| Compound | Space group | Functional | Result |
|---|---|---|---|
| As<sub>2</sub>BaIr | Cmcm | r2SCAN meta-GGA | energy above the convex hull 46 meV atom⁻¹; energy of cohesion 4.57 eV/atom; total DOS at the Fermi energy 0.35 per eV per atom; bare Sommerfeld coefficient 3.28 mJ/(mol K²); density 8.66 g/cm³; ΔH<sub>f</sub> (incl. SOC) -0.834 eV/atom |
| AsFrTl | P-1 | r2SCAN+rVV10 | energy above the convex hull 0.0 meV atom⁻¹; total DOS at the Fermi energy 0.02 per eV per atom; bare Sommerfeld coefficient 0.15 mJ/(mol K²); density 7.20 g/cm³; ΔH<sub>f</sub> (incl. SOC) -0.370 eV/atom |
| Fe<sub>6</sub>InN<sub>2</sub>Zn | R-3m | r2SCAN meta-GGA | energy above the convex hull 65 meV atom⁻¹; energy of cohesion 4.16 eV/atom; total DOS at the Fermi energy 0.68 per eV per atom; bare Sommerfeld coefficient 16.1 mJ/(mol K²); density 7.76 g/cm³ |
| Al<sub>2</sub>LaSiZn | I4mm | r2SCAN meta-GGA | energy above the convex hull 3 meV atom⁻¹; energy of cohesion 3.93 eV/atom; total DOS at the Fermi energy 0.48 per eV per atom; bare Sommerfeld coefficient 5.70 mJ/(mol K²); density 4.90 g/cm³ |
| Zr2Co5GaB2 | P4/mbm | r2SCAN meta-GGA | energy above the convex hull 33 meV atom⁻¹; energy of cohesion 5.48 eV/atom; total DOS at the Fermi energy 0.36 per eV per atom; bare Sommerfeld coefficient 8.5 mJ/(mol K²); density 8.22 g/cm³ |
| BMg<sub>2</sub>Pd<sub>4</sub>Pt<sub>2</sub> | I4/mmm | r2SCAN meta-GGA | energy above the convex hull 0.0 meV atom⁻¹; energy of cohesion 4.80 eV/atom; total DOS at the Fermi energy 0.36 per eV per atom; bare Sommerfeld coefficient 7.56 mJ/(mol K²); density 11.09 g/cm³; ΔH<sub>f</sub> (incl. SOC) -0.635 eV/atom |
| BBa<sub>2</sub>Ir<sub>2</sub>Sn<sub>2</sub> | C2/m | r2SCAN meta-GGA | energy above the convex hull 0.0 meV atom⁻¹; energy of cohesion 5.08 eV/atom; total DOS at the Fermi energy 0.36 per eV per atom; bare Sommerfeld coefficient 5.95 mJ/(mol K²); density 8.21 g/cm³; ΔH<sub>f</sub> (incl. SOC) -0.633 eV/atom |
| Ag<sub>5</sub>S<sub>6</sub>Sr<sub>2</sub>Y | C2/m | r2SCAN meta-GGA | isochoric heat capacity C<sub>V</sub> at T = 50 K 140 J/(mol K); isochoric heat capacity C<sub>V</sub> at T = 100 K 241 J/(mol K); isochoric heat capacity C<sub>V</sub> at T = 200 K 312 J/(mol K); isochoric heat capacity C<sub>V</sub> at T = 298 K 332 J/(mol K); isochoric heat capacity C<sub>V</sub> at T = 600 K 344 J/(mol K); isochoric heat capacity C<sub>V</sub> at T = 1000 K 347 J/(mol K) |
| Ga<sub>2</sub>Se<sub>2</sub>Te | Cc | r2SCAN+rVV10 | isochoric heat capacity C<sub>V</sub> at T = 50 K 48.0 J/(mol K); isochoric heat capacity C<sub>V</sub> at T = 100 K 85.5 J/(mol K); isochoric heat capacity C<sub>V</sub> at T = 200 K 111.5 J/(mol K); isochoric heat capacity C<sub>V</sub> at T = 298 K 118.5 J/(mol K); isochoric heat capacity C<sub>V</sub> at T = 600 K 123.0 J/(mol K); isochoric heat capacity C<sub>V</sub> at T = 1000 K 124.0 J/(mol K) |
| B<sub>2</sub>GeNiO<sub>6</sub> | R-3 | harmonic phonons (r2SCAN, with PBEsol+U's Born charges) | ratio of upper to lower edge energy of the lowest-energy phonon gap with the r2SCAN meta-GGA (taken as 1 if gapless) 1.27; zero-point vibrational energy (ZPVE) from the r2SCAN meta-GGA 105.9 meV atom⁻¹; r2SCAN phonon entropy S<sub>ph</sub>(298 K) 118 J/(mol K); harmonic heat capacity C<sub>V</sub> at 298 K (r2SCAN) 148 J/(mol K) |
| CuGa2S4 | I-4 | PBEsol+DMFT | Sommerfeld coefficient 11.529 mJ/(mol K²) |
| LaIr2GaSn | P4/nmm | r2SCAN meta-GGA | energy above the convex hull 44 meV atom⁻¹; energy of cohesion 5.57 eV/atom; total DOS at the Fermi energy 0.67 per eV per atom; bare Sommerfeld coefficient 7.90 mJ/(mol K²); density 11.53 g/cm³; ΔH<sub>f</sub> (incl. SOC) -0.703 eV/atom |
| LaNi<sub>2</sub>Pd<sub>3</sub> | P6/mmm | r2SCAN meta-GGA | energy above the convex hull 117 meV atom⁻¹; energy of cohesion 4.69 eV/atom; total DOS at the Fermi energy 0.66 per eV per atom; bare Sommerfeld coefficient 9.30 mJ/(mol K²); density 9.49 g/cm³ |
| Ag<sub>2</sub>InSiTe<sub>4</sub> | Fmm2 | r2SCAN+rVV10 | energy above the convex hull 106 meV atom⁻¹; energy of cohesion 3.09 eV/atom; total DOS at the Fermi energy 0.19 per eV per atom; bare Sommerfeld coefficient 3.52 mJ/(mol K²); density 5.73 g/cm³; ΔH<sub>f</sub> (incl. SOC) -0.103 eV/atom |
| IrPt | P4/nmm | r2SCAN meta-GGA | energy above the convex hull 15 meV atom⁻¹; energy of cohesion 6.39 eV/atom; total DOS at the Fermi energy 0.95 per eV per atom; bare Sommerfeld coefficient 4.48 mJ/(mol K²); density 21.78 g/cm³; ΔH<sub>f</sub> (incl. SOC) 0.021 eV/atom |
| Pt<sub>16</sub>S<sub>15</sub>Sn<sub>16</sub> | R3 | r2SCAN, harmonic | ratio of upper to lower edge energy of the lowest-energy phonon gap with the r2SCAN meta-GGA (taken as 1 if gapless) 1.11; zero-point vibrational energy (ZPVE) from the r2SCAN meta-GGA 33.6 meV atom⁻¹; r2SCAN phonon entropy S<sub>ph</sub>(298 K) 1523 J/(mol K) |